Simulation summary

DFT-r2SCAN predicts that the (011) surface of ZrTi2N4 (space group Cmcm) has a surface energy of 1.91 J/m2.
DFT-r2SCAN predicts that cubic ScIr3B (space group Pm-3m, no. 221) has an electron-phonon coupling strength of 0.38, a relative contribution of the three lowest phonon branches to λ of 43 %, a Tc of 0.17 K, a Tc^aniso of 0.22 K, a McMillan Tc of 0.17 K and a Tc (Allen-Dynes) of 0.17 K.